Computed values

La10GaSi5 (C2) by r2SCAN meta-GGA → volume of the unit cell 918.1 Å³, number of atoms in the cell 32, volume per atom 28.69 Å³
TiZn$_{2}$Sn (P4/mmm, no. 123) by r2SCAN meta-GGA → cell volume V 66.20 Å³, number of formula units Z 1, volume per atom 16.55 Å³
Si$_{2}$CGe (Pmn2$_{1}$, no. 31) by SevenNet-0 (machine-learned potential) → volume of the conventional unit cell (Z = 2) 119.1 Å³
NiAs-type MgSe (P63/mmc) by WC → unit cell volume 81.54 Å³, number of formula units Z 2
SrNi4Cu8 (I4/mmm) by r2SCAN meta-GGA → unit cell volume (26 atoms) 335.1 Å³
CrPSe$_{3}$ (C2/m, no. 12) by DFT-LDA → unit cell volume (Z = 4) 413.3 Å³, volume per atom 20.67 Å³
ScZr3Cl4 (C2/m) by r2SCAN+D4 → cell volume V 734.4 Å³, number of atoms in the cell 32, volume per atom 22.95 Å³
sodium bismuth sulfide (I4$_{1}$/amd, no. 141) by DFT (PBEsol) → unit cell volume (Z = 4) 367.5 Å³
zinc-blende mercuric selenide by r2SCAN+D4 → unit cell volume (Z = 4) 233.6 Å³
PtCu$_{3}$ (Pm$\bar{3}$m, no. 221) by DFT (PBE) → unit cell volume 51.58 Å³, number of formula units Z 1
CoIrSb$_{2}$Te$_{2}$ (P2$_{1}$, no. 4) by HSE06 hybrid DFT → volume of the conventional unit cell (Z = 2) 252.5 Å³
NaNbN2 (R3) by r2SCAN meta-GGA → cell volume (hexagonal axes) 672.5 Å³, number of formula units Z 9
Mo$_{6}$BC$_{3}$ (Amm2, no. 38) by DFT-LDA → unit cell volume 214.5 Å³, number of formula units Z 2
MoP2 (C2/m) by DFT-LDA → volume of the unit cell (Z = 4) 170.1 Å³, volume per atom 14.17 Å³
Ru$_{2}$RhAl$_{3}$ (P4/mmm, no. 123) by PET-OMAD-S (machine-learned potential) → unit-cell volume (Z = 1) 78.72 Å³, volume per atom 13.12 Å³
LiPoO$_{2}$Br (P2$_{1}$/m, no. 11) by r2SCAN+D3(BJ)-ATM → cell volume (10 atoms) 183.9 Å³
NiAgAu$_{2}$In$_{2}$ (P3m1, no. 156) by rMS-RPBEl → unit cell volume 105.5 Å³, number of atoms in the cell 6
VNi$_{2}$Te$_{6}$ (C2/m, no. 12) by rVV10 → unit cell volume (Z = 2) 470.1 Å³, volume per atom 26.11 Å³
CrAgIn8 (P4mm) by r2SCAN meta-GGA → conventional cell volume (Z = 8) 1939 Å³
LaRhP (P6$_{3}$/mmc, no. 194) by r2SCAN meta-GGA → conventional cell volume 123.8 Å³, number of atoms in the cell 6, volume per atom 20.63 Å³
Cd$_{2}$HgBe$_{2}$S$_{5}$ (R3m, no. 160) by HISS → cell volume (hexagonal axes) 616.8 Å³, number of formula units Z 3, volume per atom 20.56 Å³
TiNbSb (I4mm, no. 107) by DFT (PBEsol) → volume of the conventional unit cell 108.2 Å³, number of atoms in the cell 6, volume per atom 18.04 Å³
CaRhN (P42/mmc) by r2SCAN meta-GGA → unit cell volume (Z = 2) 96.84 Å³, volume per atom 16.14 Å³
Hg$_{3}$BeSe$_{4}$ (I$\bar{4}$2m, no. 121) by r2SCAN+rVV10 → volume of the conventional unit cell 405.3 Å³, number of atoms in the cell 16